Within PET-MAD-S 1.6 (machine-learned potential), niobium arsenide [#109] (+2.4% (100) biaxial strain) is found to have a lowest zone-centre optic mode frequency (negative when imaginary) of 136.1 cm⁻¹.
Within HSE06, Cs2SnCl2I2 [I4/mmm] (+1.6% biaxial strain in the (100) plane) is found to have a lowest zone-centre optic mode frequency (negative when imaginary) of -97.75 cm⁻¹.
N2H8AtCl [#216] was studied in r2SCAN+D3(BJ), where its lowest zone-centre optic mode frequency (negative when imaginary) equals 76.56 cm⁻¹, its average high-frequency dielectric constant equals 3.168, its isotropically averaged refractive index n(λ → ∞) equals 1.780 and its Δn (ne − no) equals 0.000.
hexagonal hafnium diboride (+2% [1-100] uniaxial strain, lateral dimensions fixed) was studied in HSE06, where its lowest zone-centre optic mode frequency (negative when imaginary) equals 437.6 cm⁻¹.
CuAl2-type Ta2Ni (+2% (100) biaxial strain) was studied in PBEsol, where its lowest zone-centre optic mode frequency (negative when imaginary) equals 79.61 cm⁻¹.
Co2PtAl4 [#166] was studied in MACE-MPA-0 (machine-learned potential), where its lowest zone-centre optic mode frequency (negative when imaginary) equals 129.3 cm⁻¹.
HfCuNiAl [#216] was studied in PBEsol, where its lowest zone-centre optic mode frequency (negative when imaginary) equals 129.9 cm⁻¹, its electron-phonon coupling constant λ equals 0.380 and its electronic mean free path ℓ at room temperature equals 5.737 nm.
Within r²SCAN, silicon carbide [#12] (uniaxial strain ∥ [100]: -1.2%) is found to have a lowest zone-centre optic mode frequency (negative when imaginary) of 228.1 cm⁻¹.
AgRu7 [#123] (using the AgCu7 cell parameters) was studied in r²SCAN, where its lowest zone-centre optic mode frequency (negative when imaginary) equals 105.5 cm⁻¹.
zinc-blende BeS [F-43m] (-1% biaxial strain in the (110) plane) was studied in r²SCAN, where its lowest zone-centre optic mode frequency (negative when imaginary) equals 561.3 cm⁻¹, its direction-averaged lattice contribution to the thermal conductivity at room temperature equals 164.1 W/(m·K) and its directionally averaged lattice thermal conductivity at room temperature without isotope scattering equals 179.3 W/(m·K).
Within r²SCAN, Si2S3O [#5] (+2% (010) biaxial strain) is found to have a lowest zone-centre optic mode frequency (negative when imaginary) of 103.3 cm⁻¹.
Ni3Sn [P63/mmc] (+1.6% biaxial strain in the (0001) plane) was studied in LDA, where its lowest zone-centre optic mode frequency (negative when imaginary) equals 95.26 cm⁻¹.
Sb2O5 [C2/c] was studied in PBEsol, where its lowest zone-centre optic mode frequency (negative when imaginary) equals 109.8 cm⁻¹.
L10 VIr [P4/mmm] (+3.6% shear strain between [110] and [001]) was studied in r²SCAN, where its lowest zone-centre optic mode frequency (negative when imaginary) equals 165.3 cm⁻¹.
CaYCu2Ge2 [P-3m1] was studied in PBEsol, where its lowest zone-centre optic mode frequency (negative when imaginary) equals 31.61 cm⁻¹.
Mn2P [I4/mcm] was studied in PET-OMAD-S (machine-learned potential), where its lowest zone-centre optic mode frequency (negative when imaginary) equals 199.9 cm⁻¹.
Tl2SnPbSe3 [#8] (using the Tl2SnPbS3 cell parameters) was studied in PBEsol, where its lowest zone-centre optic mode frequency (negative when imaginary) equals 38.08 cm⁻¹.
Within PET-OMat-S (machine-learned potential), Ca4SeTe3 [#160] is found to have a lowest zone-centre optic mode frequency (negative when imaginary) of 13.90 cm⁻¹.
Within MACE-MPA-0 (machine-learned potential), Ba2SrZnS4 [P2/m] is found to have a lowest zone-centre optic mode frequency (negative when imaginary) of -88.57 cm⁻¹.
HgZn2SeTe2 [#44] (uniaxial strain ∥ [010]: -0.5%) was studied in HSE06, where its lowest zone-centre optic mode frequency (negative when imaginary) equals 31.11 cm⁻¹.
Within r²SCAN, SrCaPb2TeS3 [#6] (using the SrCaSn2TeS3 cell parameters) is found to have a lowest zone-centre optic mode frequency (negative when imaginary) of 33.72 cm⁻¹, an average high-frequency dielectric constant of 7.002 and an isotropically averaged refractive index n(λ → ∞) of 2.646.
Within r²SCAN, cobalt monosilicide [#62] (biaxially strained by +2.4% in the (001) plane, cell otherwise fixed) is found to have a lowest zone-centre optic mode frequency (negative when imaginary) of 151.8 cm⁻¹.
B5P3AsSb [#160] was studied in r²SCAN, where its lowest zone-centre optic mode frequency (negative when imaginary) equals 95.04 cm⁻¹.
Within PBEsol, VNi8 [#139] is found to have a lowest zone-centre optic mode frequency (negative when imaginary) of 184.7 cm⁻¹.
cubic BaMoO3 (+2.4% (001) biaxial strain) was studied in PBEsol+U, where its lowest zone-centre optic mode frequency (negative when imaginary) equals 123.9 cm⁻¹.
HgMgC4N4S4 [#82] was studied in r²SCAN, where its lowest zone-centre optic mode frequency (negative when imaginary) equals 34.41 cm⁻¹, its average high-frequency dielectric constant equals 3.246, its isotropically averaged refractive index n(λ → ∞) equals 1.802 and its Δn (ne − no) equals -0.168.
TiIrRhPt [#47] (uniaxial strain ∥ [100]: -3%) was studied in HSE06, where its lowest zone-centre optic mode frequency (negative when imaginary) equals 121.3 cm⁻¹.
Within SevenNet-0 (machine-learned potential), Ag7Sn [#225] (biaxially strained by +1.5% in the (111) plane, cell otherwise fixed) is found to have a lowest zone-centre optic mode frequency (negative when imaginary) of 50.32 cm⁻¹.
Within PBEsol, CaRhAl [P-62m] is found to have a lowest zone-centre optic mode frequency (negative when imaginary) of 104.2 cm⁻¹, a 300 K lattice-scattering resistivity in the basal plane of 24.19 μΩ·cm, a c-axis electron-phonon resistivity at room temperature of 28.03 μΩ·cm, an electron-phonon coupling constant λ of 0.307 and an electronic mean free path ℓ at room temperature of 8.099 nm.
Within MACE-MPA-0 (machine-learned potential), AuCd2GaO4 [#121] is found to have a lowest zone-centre optic mode frequency (negative when imaginary) of -72.25 cm⁻¹.
Within HSE12s, indium(III) phosphide [#194] (P = 2 GPa) is found to have a lowest zone-centre optic mode frequency (negative when imaginary) of 72.32 cm⁻¹.
TiNb3Ga4 [#25] was studied in PBEsol, where its lowest zone-centre optic mode frequency (negative when imaginary) equals 58.63 cm⁻¹.